Computed values

Q: What does r2SCAN+rVV10 give for Sr₂ThAs₂Te in P3̄m1?
A: The magnetic moment is 0.00 μB per formula unit.

Task: estimate the DFT-r2SCAN result for MoNiP in P6̄2m.
Answer: magnetic moment 0.00 μB per formula unit

Q: What does r2SCAN+rVV10 give for KLiBe2F6 in P42/n?
A: The magnetic moment is 0.00 μB per formula unit.

Q: What does r2SCAN+rVV10 give for NaMgPO₄ in Pca2₁?
A: The magnetic moment is 0.00 μB per formula unit.

Task: estimate the DFT-r2SCAN result for Ag2InGe in P63/mmc.
Answer: magnetic moment 0.00 μB per formula unit

Task: estimate the DFT-PBE result for CrMnO₃ in R3.
Answer: magnetic moment 1.0 μB per formula unit

Q: What does DFT-r2SCAN give for Mg2TiO4 in P-3?
A: The magnetic moment is 0.00 μB per formula unit.

Task: estimate the DFT-r2SCAN result for Ra₈Bi₄O₁₇ in Cm.
Answer: magnetic moment 0.00 μB per formula unit

Q: What does DFT-r2SCAN give for NbSn₂ in P6₂22?
A: The magnetic moment is 0.00 μB per formula unit.

Q: What does DFT-PBEsol give for A15 Ti₃Ir?
A: The magnetic moment is 0.00 μB per formula unit.

Q: What does DFT-r2SCAN give for FeTi₂Si₂ in P4/mbm (remark: other calculations of this phase find no net moment)?
A: The magnetic moment is 1.91 μB per formula unit.

Task: estimate the DFT-r2SCAN result for Mn₂Fe₃Ge in I4₁/amd.
Answer: magnetic moment 0.00 μB per formula unit

Q: What does DFT-r2SCAN give for TlGaSe₂ in I4/mcm?
A: The magnetic moment is 0.00 μB per formula unit.

Task: estimate the DFT-r2SCAN result for Bi4(BO3)4(O2) in P-1.
Answer: magnetic moment 1.00 μB per formula unit

Q: What does r2SCAN+U give for MnGe₂F₆ in C2/c?
A: The magnetic moment is 5.00 μB per formula unit.

Q: What does DFT-r2SCAN give for CuS in P3̄m1?
A: The magnetic moment is 0.00 μB per formula unit.

Q: What does DFT-HSE06 give for orthorhombic KNbO₃?
A: The magnetic moment is 0.00 μB per formula unit.

Q: What does vdW-DF-cx give for CaAuI in P4/nmm?
A: The magnetic moment is 0.00 μB per formula unit.

Q: What does DFT-r2SCAN give for Sc₃Pb in I4/mmm?
A: The magnetic moment is 0.00 μB per formula unit.

Task: estimate the DFT-r2SCAN result for AuAl in P2₁3.
Answer: magnetic moment 0.00 μB per formula unit

Q: What does DFT-r2SCAN give for MgNiO₂ in C2/m?
A: The magnetic moment is 0.67 μB per formula unit.

Task: estimate the DFT-r2SCAN result for RbMnBO₃ in P2₁3.
Answer: magnetic moment 0.00 μB per formula unit

Q: What does r2SCAN+rVV10 give for CsSrAsSe₄ in P2₁?
A: The magnetic moment is 0.00 μB per formula unit.

Q: What does r2SCAN+rVV10 give for ZrCoH₃ in Cmcm (remark: other calculations of this phase find no net moment)?
A: The magnetic moment is 1.38 μB per formula unit.